Computed values

* Sn₄Mn₄La₃ (Immm): r²SCAN volume of the conventional unit cell (22 atoms) 546.0 Å³
* Mg4STe3 (P3m1): MS1 cell volume 249.1 Å³, number of formula units Z 1
* CoPd3Fe2 (Amm2): EAM (force field) cell volume V 159.3 Å³, number of formula units Z 2
* Ni₇Si (Fm3̄m): GGA-PBEsol unit-cell volume (32 atoms) 331.8 Å³